First-principles data

* Ta2PVO10 (Pm): DFT (LDA) volume of the unit cell 147.8 Å³, number of atoms in the cell 14
* Ir₄Cu₃ (R3): HSE12 cell volume (hexagonal axes, 21 atoms) 276.5 Å³
* K₄TeSe (P4/mmm): PBEsol+D3(BJ) unit cell volume 225.9 Å³, number of formula units Z 1, volume per atom 37.65 Å³
* SnNiPF (P4/mmm): DFT-PBE unit cell volume 69.71 Å³, number of atoms in the cell 4
* half-Heusler LuPtBi: DFT-PBE volume of the conventional unit cell 296.4 Å³, number of atoms in the cell 12
* Nd₅Cr₂C₆ (R3̄m): DFT-PBE unit cell volume (hexagonal axes) 651.7 Å³, number of atoms in the cell 39, volume per atom 16.71 Å³
* Os2TiSi (Fm-3m): DFT (r2SCAN) volume of the unit cell (Z = 4) 216.3 Å³
* Ti2VN4 (Fd-3m): DFT (r2SCAN) volume of the conventional unit cell (Z = 8) 584.1 Å³
* Ta3VW4 (P4/mmm): PET-OMAD-S (machine-learned potential) unit cell volume 127.7 Å³, number of formula units Z 1, volume per atom 15.97 Å³
* Ga₂NP (P4̄m2): r2SCAN+rVV10 volume of the unit cell 61.46 Å³, number of formula units Z 1, volume per atom 15.37 Å³
* K3Bi4Te8 (P-3m1): DFT (r2SCAN) unit-cell volume (Z = 1) 552.0 Å³
* PdCu₇ (Fm3̄m): AM05 unit cell volume 377.9 Å³, number of atoms in the cell 32
* CeRu2P2 (I4/mmm): DFT (r2SCAN) unit cell volume (10 atoms) 160.1 Å³
* PbZn3Se2Te2 (Amm2): DFT (LDA) volume of the unit cell (Z = 2) 424.5 Å³
* Ba₅SrS₂Se₄ (C2/m): hybrid DFT (HSE06) cell volume V (24 atoms) 823.9 Å³
* RbNaS (P4/nmm): DFT (r2SCAN) conventional cell volume (6 atoms) 166.5 Å³
* Cu₂NiAl (Fm3̄m): EAM (force field) conventional cell volume (Z = 4) 207.3 Å³, volume per atom 12.96 Å³
* Hf6N (P-31m): DFT (r2SCAN) cell volume V 137.5 Å³, number of formula units Z 1
* TbAl4 (Imma): DFT (r2SCAN) volume of the conventional unit cell (Z = 4) 376.8 Å³
* BiOF (bismuth oxyfluoride) (Pbcm): DFT (r2SCAN) conventional cell volume (12 atoms) 176.6 Å³
* Ta2MoS6 (C2/m): r2SCAN+rVV10 conventional cell volume (Z = 2) 352.8 Å³
* TaW₆ (C2/m): DFT-PBEsol unit cell volume (14 atoms) 223.2 Å³
* ZnInAsTe (Pmm2): r2SCAN+rVV10 unit cell volume 112.6 Å³, number of formula units Z 1, volume per atom 28.16 Å³
* Lu₂Ga (I4/mmm): optPBE-vdW conventional cell volume (Z = 2) 144.8 Å³, volume per atom 24.14 Å³
* Sc₆Si₂GeSe₃ (C2/m): DFT-PBEsol unit cell volume (24 atoms) 476.7 Å³
* Hg₃Zn₃S₅Se (P3m1): Stillinger-Weber (force field) volume of the conventional unit cell (12 atoms) 274.2 Å³
* K₁₀SrSi₁₂ (I4̄3m): DFT (r2SCAN) cell volume (46 atoms) 1361 Å³
* Hg₂BrI (I4mm): rev-vdW-DF2 volume of the conventional unit cell 270.2 Å³, number of formula units Z 2, volume per atom 33.78 Å³
* Ni₂SSe (P6̄m2): DFT-PBE volume of the unit cell (4 atoms) 57.83 Å³
* GeZn₄O₅ (R3m): DFT-PBE cell volume (hexagonal axes, 30 atoms) 394.3 Å³
* Ba2Na4Sn2SeS5Te2 (Cm): DFT-PBEsol cell volume 866.7 Å³, number of formula units Z 2
* Co₂ZrGe₂ (I4/mmm): BEEF-vdW unit cell volume 147.8 Å³, number of atoms in the cell 10